DFT results

r2SCAN+rVV10 run on amorphous Ge47S30Te23 (remark: a learned potential made the glass; its conductivities tend to be high) finished: Cahill-Pohl minimum thermal conductivity at 300 K = 0.37 W/(m K), Cahill-Pohl minimum thermal conductivity at high temperature = 0.38 W/(m K), longitudinal speed of sound = 2.88 km/s, transverse speed of sound = 1.63 km/s
r2SCAN+rVV10 run on silicon boron potassium oxide glass (B/(Si+B+K) = 0.3, K/(Si+B+K) = 0.2) (remark: a learned potential made the glass) finished: Cahill-Pohl minimum thermal conductivity at 300 K = 0.83 W/(m K), Cahill-Pohl minimum thermal conductivity at high temperature = 0.91 W/(m K), longitudinal speed of sound = 4.47 km/s, transverse speed of sound = 2.65 km/s
r2SCAN+rVV10 run on SiAlCaON glass (19.3 at.% Si, 14.4 at.% Al, 10.1 at.% Ca, 28.1 at.% O and 28.1 at.% N) (remark: a learned potential made the glass) finished: Cahill-Pohl minimum thermal conductivity at 300 K = 1.3 W/(m K), Cahill-Pohl minimum thermal conductivity at high temperature = 1.7 W/(m K), longitudinal speed of sound = 7.73 km/s, transverse speed of sound = 4.46 km/s
r2SCAN+rVV10 run on Se-Ga-Ge-Te glass (17 at.% Ga, 14 at.% Ge and 12 at.% Te, balance Se) (remark: a learned potential made the glass; its conductivities tend to be high) finished: Cahill-Pohl minimum thermal conductivity at 300 K = 0.29 W/(m K), Cahill-Pohl minimum thermal conductivity at high temperature = 0.30 W/(m K), longitudinal speed of sound = 2.41 km/s, transverse speed of sound = 1.34 km/s